Calculated properties

r2SCAN+rVV10 run on Pt7Rh2Te8 in R3m finished: cell volume V (hexagonal axes) = 1122 Å³, number of atoms in the cell = 51
DFT-LDA run on ScYO₂ in R-3m, rhombohedral finished: cell volume V (hexagonal axes) = 190.4 Å³, number of formula units Z = 3, volume per atom = 15.86 Å³
MACE-MPA-0+D3(BJ) (machine-learned potential) run on Mo₂ZrO₈ in P-3m1, trigonal finished: cell volume V (11 atoms) = 191.0 Å³
MS1 run on ZnCuMo in P4mm, tetragonal finished: cell volume V = 80.94 Å³, number of atoms in the cell = 6
hybrid DFT (HSE06) run on Ga₂Zn₂VZrHf₂ in C222, orthorhombic finished: cell volume V (Z = 2) = 274.4 Å³, volume per atom = 17.15 Å³
optB88-vdW run on Tl₂Li₂SSe₃ in C2, monoclinic finished: cell volume V = 432.6 Å³, number of atoms in the cell = 16
DFT (PBEsol) run on Zn₂CdSTe₂ in Imm2, orthorhombic finished: cell volume V = 320.3 Å³, number of formula units Z = 2, volume per atom = 26.69 Å³
r2SCAN+U+rVV10 run on RbCu2MnCl8 in P-1 finished: cell volume V (12 atoms) = 293.8 Å³
EAM (force field) run on Al₂NiFe in P4/mmm, tetragonal finished: cell volume V (Z = 1) = 53.34 Å³
DFT (r2SCAN) run on CoYSi in P4/nmm, tetragonal finished: cell volume V (Z = 2) = 104.0 Å³, volume per atom = 17.34 Å³
DFT (r2SCAN) run on K₂S₂O₇ in C2, monoclinic finished: cell volume V = 363.2 Å³, number of formula units Z = 2
r2SCAN+U run on TcMoLi₂O₆ in R3, rhombohedral finished: cell volume V (hexagonal axes) = 300.9 Å³, number of atoms in the cell = 30, volume per atom = 10.03 Å³
MACE-MPA-0 (machine-learned potential) run on Ti2CrN3 in Immm finished: cell volume V (Z = 2) = 109.4 Å³, volume per atom = 9.116 Å³
r2SCAN+rVV10 run on Zr8N5 in P-4m2 finished: cell volume V (Z = 1) = 193.3 Å³
PET-OMat-S (machine-learned potential) run on Ni₅PtFeMn in P4/mmm, tetragonal finished: cell volume V (8 atoms) = 94.57 Å³
MACE-MPA-0 (machine-learned potential) run on ordered GaSb₀.₂₅P₀.₇₅ in P-43m, cubic finished: cell volume V (8 atoms) = 183.0 Å³